First-principles data

crystal; space group; functional; result
Hf4CN; Imma; r2SCAN; "elastic stiffness constant C44 117 GPa; elastic stiffness constant C55 114 GPa; elastic stiffness constant C66 12.5 GPa"
Zn2TiO4; Imma, orthorhombic; r2SCAN; "elastic stiffness constant C44 84.5 GPa; elastic stiffness constant C55 79.7 GPa; elastic stiffness constant C66 39.2 GPa"
Chevrel-phase HgMo6S8; -; r2SCAN; elastic stiffness constant C15 3.2 GPa
C4H10CaN2O10; C2/c, monoclinic; r²SCAN+rVV10; elastic stiffness constant C46 -4.2 GPa
ordered Hf0.5Zr2.5C2; C2/m, monoclinic; r2SCAN; "elastic stiffness constant C44 78.1 GPa; elastic stiffness constant C55 93.9 GPa; elastic stiffness constant C66 119 GPa; elastic stiffness constant C15 -3.5 GPa; elastic stiffness constant C25 2.0 GPa; elastic stiffness constant C35 -10.7 GPa"
Ti6TaAl5; Cmmm, orthorhombic; r2SCAN; "elastic stiffness constant C11 240 GPa; elastic stiffness constant C12 35.3 GPa; elastic stiffness constant C13 116 GPa; elastic stiffness constant C22 240 GPa; elastic stiffness constant C23 110 GPa; elastic stiffness constant C33 146 GPa"
AgScS2; R3m; r2SCAN; "elastic stiffness constant C11 112 GPa; elastic stiffness constant C12 42.7 GPa; elastic stiffness constant C13 51.1 GPa; elastic stiffness constant C33 156 GPa; elastic stiffness constant C44 10.6 GPa; elastic stiffness constant C14 -4.9 GPa"
Y3ZnTe; C2/m, monoclinic; r²SCAN+rVV10; elastic stiffness constant C46 5.2 GPa
Rh4Ir4Pt; I4/mmm, tetragonal; r2SCAN; "elastic stiffness constant C11 583 GPa; elastic stiffness constant C12 156 GPa; elastic stiffness constant C13 229 GPa; elastic stiffness constant C33 521 GPa; elastic stiffness constant C44 221 GPa; elastic stiffness constant C66 147 GPa"
Cu3Se2S; Cmcm; r2SCAN; "elastic stiffness constant C11 117 GPa; elastic stiffness constant C12 86.8 GPa; elastic stiffness constant C13 29.9 GPa; elastic stiffness constant C22 129 GPa; elastic stiffness constant C23 43.5 GPa; elastic stiffness constant C33 139 GPa"
N2TeSe2; C2/m; r²SCAN+rVV10; "elastic stiffness constant C44 4.7 GPa; elastic stiffness constant C55 1.5 GPa; elastic stiffness constant C66 20.1 GPa; elastic stiffness constant C15 1.0 GPa; elastic stiffness constant C25 -1.2 GPa; elastic stiffness constant C35 0.8 GPa"
alpha″-Fe8N; -; r2SCAN; "elastic stiffness constant C11 273 GPa; elastic stiffness constant C12 153 GPa; elastic stiffness constant C13 149 GPa; elastic stiffness constant C33 319 GPa; elastic stiffness constant C44 87.2 GPa; elastic stiffness constant C66 120 GPa"
C7H4O2ClF; P-1, triclinic; r²SCAN+rVV10; "elastic stiffness constant C44 15.4 GPa; elastic stiffness constant C55 6.8 GPa; elastic stiffness constant C66 5.3 GPa; elastic stiffness constant C14 -0.5 GPa; elastic stiffness constant C15 0.2 GPa; elastic stiffness constant C16 -0.9 GPa"
SrLaO2I; Cmcm, orthorhombic; r²SCAN+rVV10; "elastic stiffness constant C11 104 GPa; elastic stiffness constant C12 19.5 GPa; elastic stiffness constant C13 21.0 GPa; elastic stiffness constant C22 48.8 GPa; elastic stiffness constant C23 20.1 GPa; elastic stiffness constant C33 110 GPa"
Ir2ZnAl; P4/mmm, tetragonal; r2SCAN; "elastic stiffness constant C11 419 GPa; elastic stiffness constant C12 137 GPa; elastic stiffness constant C13 173 GPa; elastic stiffness constant C33 386 GPa; elastic stiffness constant C44 137 GPa; elastic stiffness constant C66 101 GPa"
YFeGa5; P4/mmm, tetragonal; r2SCAN; "elastic stiffness constant C11 170 GPa; elastic stiffness constant C12 24.1 GPa; elastic stiffness constant C13 52.2 GPa; elastic stiffness constant C33 162 GPa; elastic stiffness constant C44 58.9 GPa; elastic stiffness constant C66 46.7 GPa"
Fe2O(PO4); C2/c, monoclinic; r²SCAN+U; elastic stiffness constant C46 -0.7 GPa
Zr3Cr2Ga6; Pmmn, orthorhombic; r2SCAN; "elastic stiffness constant C44 59.0 GPa; elastic stiffness constant C55 78.8 GPa; elastic stiffness constant C66 78.4 GPa"
Na2ZnSi3O8; P21, monoclinic; r2SCAN; "elastic stiffness constant C11 100 GPa; elastic stiffness constant C12 38.3 GPa; elastic stiffness constant C13 39.3 GPa; elastic stiffness constant C22 104 GPa; elastic stiffness constant C23 13.2 GPa; elastic stiffness constant C33 87.1 GPa"
AgHg2GaTe4; I-42m, tetragonal; r²SCAN+rVV10; "elastic stiffness constant C11 58.8 GPa; elastic stiffness constant C12 39.6 GPa; elastic stiffness constant C13 40.3 GPa; elastic stiffness constant C33 56.4 GPa; elastic stiffness constant C44 21.3 GPa; elastic stiffness constant C66 21.5 GPa"
CuIn5S8; C2, monoclinic; r2SCAN; "elastic stiffness constant C11 69.7 GPa; elastic stiffness constant C12 28.3 GPa; elastic stiffness constant C13 8.7 GPa; elastic stiffness constant C22 50.8 GPa; elastic stiffness constant C23 27.3 GPa; elastic stiffness constant C33 69.5 GPa"
Ca2RhGe2; C2/m, monoclinic; r2SCAN; "elastic stiffness constant C44 48.8 GPa; elastic stiffness constant C55 43.1 GPa; elastic stiffness constant C66 46.9 GPa; elastic stiffness constant C15 -9.7 GPa; elastic stiffness constant C25 7.2 GPa; elastic stiffness constant C35 -1.6 GPa"
La2Ge2Se; R-3m; r²SCAN+rVV10; "elastic stiffness constant C11 103 GPa; elastic stiffness constant C12 63.3 GPa; elastic stiffness constant C13 45.1 GPa; elastic stiffness constant C33 115 GPa; elastic stiffness constant C44 47.9 GPa; elastic stiffness constant C14 -18.6 GPa"
C12H16Br2CuN4O2; P-1, triclinic; r²SCAN+rVV10; "elastic stiffness constant C11 18.2 GPa; elastic stiffness constant C12 7.2 GPa; elastic stiffness constant C13 6.2 GPa; elastic stiffness constant C22 21.3 GPa; elastic stiffness constant C23 13.1 GPa; elastic stiffness constant C33 31.6 GPa"